With r²SCAN+rVV10, we obtain for Br₆LaPu in R3̄, no. 148 a magnetic moment of 0.62 μB per atom. Calculations on Al₂Cu₂IrPtTi₂ in P4̄m2, no. 115 with DFT (r2SCAN) yield a shear modulus of 51.0 GPa, a Young's modulus of 140 GPa, a Poisson ratio of 0.38, a density of 9.78 g/cm³, a hydrostatic bulk modulus of 188 GPa and a universal anisotropy index of 3.5.